Calculated properties

Formula & Space group & Case & Method & Remark & Result \\
\hline
monoclinic NbSb2(20-1) covered by cubic Pt(111) & - & - & r2SCAN+rVV10 & - & work of separation (WoS) 2.99 J/m²; shortest distance across the interface 2.53 Å; Φ(Pt) − Φ(NbSb2) 1.01 eV \\
Ag2CdSnS4 & I-42m & electrons & r2SCAN + SOC & The undoped crystal's own electrons and holes change the coefficient by 10 μV/K or more up to 10¹⁸ per cm³ at 900 K, and the second set's often at heavier doping and lower temperature too. Those values hang on the gap, and on giving electrons and holes the same relaxation time. r2SCAN usually makes a gap too narrow. HSE06 gives these bands a gap of 1.31 eV & Seebeck coefficient (1e+18 cm⁻³ doping, 600 K) -335 μV K⁻¹; Seebeck coefficient (1e+19 cm⁻³ doping, 600 K) -158 μV K⁻¹; Seebeck coefficient (1e+20 cm⁻³ doping, 600 K) -55 μV K⁻¹ \\